Calculated properties

CrAg3Te4 (space group Ima2, no. 46) by HSE06 => largest local magnetic moment (spin contribution) 3.499 μB